Calculated properties

We ran r2SCAN+rVV10 on TcGa31Sb8As24 in No. 160 and found that its ρ_calc is 5.46 g/cm³, its decomposition energy ΔE_d (compound minus competing phases) is 62 meV/atom and its cohesive energy of the solid is 3.39 eV atom⁻¹.